First-principles data

According to r2SCAN with the gap of HSE06, with independent particles, Sr₃WO₆ (space group #14) has a thin-film extinction coefficient (k) at λ = 365 nm of 0.00 and a film n at 365 nm of 2.13.

At the r2SCAN+rVV10 level, Ba₂ZnSbP (space group #11) shows a maximum phonon frequency of 370 cm-1, a maximum longitudinal phonon frequency at the Gamma point of 370 cm-1, an average phonon frequency of 123 cm-1, a TD derived from the average phonon frequency of 237 K, a widest gap in the phonon density of states of 105 cm-1 and a zero-point vibrational energy of 22.9 meV/atom.

At the HSE06+D3(BJ) level, ScAs₃Se₄Te₂ (space group #8) shows a calculated Eg (direct) of 0.935 eV.

At the r²SCAN level, Ce(SH)₂Br (space group #11) shows an energy above the ground-state hull of 0.0 meV/atom, an atomisation energy per atom of 3.92 eV/atom and a ρ of 3.92 g cm⁻³.

According to r2SCAN+rVV10, 1T-PdTe₂ has a Te-site Vzz of 9.59 ×10²¹ V/m² and a tellurium electric field gradient (EFG) asymmetry parameter of 0.00.

According to r²SCAN, LaBiO3 (space group Pnma) has a C44 of 57.2 GPa, a C55 of 32.6 GPa and a C66 of 27.2 GPa.

At the r²SCAN level, Y5ScMg4 (space group P4/mmm) shows a ρ × λ (worst axis) of 117 ×10⁻¹⁶ Ω m².

At the r2SCAN+rVV10 level, Na₃ReCl₇ (space group #8) shows an abs(m_spin) on Re (SOC) of 1.78 μB.